DFT results

Q: What does HSE06 give for interstitial Ni in amorphous Y2O3 (mean over sites) (remark: this method missed its lab check; a learned potential made the glass)?
A: The 0 → +1 charge transition level above the valence band top, atoms fixed in the relaxed structure of charge state 0 is 2.29 eV and the E_CBM − ε_vert(0→+1) is 2.89 eV.

Q: What does r2SCAN+rVV10 give for wurtzite CdTe?
A: The thermal expansion coefficient along the a axis at 300 K is 4.7 ppm/K, the coefficient of linear thermal expansion (CLTE) parallel to b at 300 K is 4.7 ppm/K and the c-axis CTE at 300 K is 4.3 ppm/K.
Experimentally, CdTe (F-43m) has a linear thermal expansion coefficient of 5 10⁻⁶/K (300 K) and a linear thermal expansion coefficient of 4.9 10⁻⁶/K (300 K).

Q: What does r2SCAN give for C₂Mo₃ (R3̄c)?
A: The Im ε_inter at ħω = 3 eV is 16 and the Im ε_inter at ħω = 5 eV is 12.

Q: What does r2SCAN give for C₂Cr₄GaGe (P6̄m2)?
A: The mean net atomic charge of Cr from Bader analysis is 1.07 e, the mean net atomic charge of Ga from Bader analysis is -0.46 e, the mean net atomic charge of Ge from Bader analysis is -0.64 e and the mean net atomic charge of C from Bader analysis is -1.59 e.

Task: estimate the PBE0 result for OP₂Yb₄ (I4/mmm) (remark: 4f levels left out).
Answer: calculated VBM–CBM gap 2.3 eV

Q: What does r2SCAN give for CF₂La₂ (P3̄m1)?
A: The B0 is 101 GPa.

Q: What does HSE06 give for Mn substituting for Rh (12-fold site) in Rh3CuGa4 (C2/m) (1 in 12)?
A: The density of states within about 0.4 eV of the Fermi energy is 0.242 states/eV per atom, the spin polarization around the Fermi energy is -1.31 %, the cell spin magnetic moment is 3.81 μ_B and the highest spin moment of any atom is 4.111 μ_B.

Q: What does r2SCAN give for AgPdScZn (F4̄3m)?
A: The electron occupation of the 3d subshell per scandium atom is 1.9, the DOS-weighted average of E − EF over occupied Sc 3d states is -2.36 eV, the electron occupation of the 4d subshell per palladium atom is 9.4, the DOS-weighted average of E − EF over occupied Pd 4d states is -3.27 eV, the electron occupation of the 4d subshell per silver atom is 9.8 and the DOS-weighted average of E − EF over occupied Ag 4d states is -5.53 eV.

Task: estimate the rev-vdW-DF2 result for Bi₂S₃ (R3̄c).
Answer: calculated VBM–CBM gap 1.0 eV
In experiments on Bi2S3 (orthorhombic, Pnma), the band gap is 1.3 eV.

Q: What does r2SCAN+rVV10 give for ClI₂K₇O₂ (I4/mmm)?
A: The electron occupation of the 3p subshell per chlorine atom is 5.7 and the VBM-referenced center of mass of the occupied Cl 3p partial DOS is -4.39 eV.

Q: What does r2SCAN + spin-orbit coupling give for MnPt₂Sc (I4/mmm)?
A: The MAE/V is 0.60 MJ/m³, the MCA energy is 0.24 meV per magnetic atom, the magnetocrystalline anisotropy field μ₀H_A is 1.9 T, the magnetic hardness parameter κ is 1.07, the theoretical maximum energy product is 132 kJ/m³ and the spin magnetization is 0.81 T.

Task: estimate the r2SCAN result for In16O23(O2) (P1) (no spin).
Answer: density 6.98 g/cm³ and cohesive energy (E_coh) 4.43 eV atom⁻¹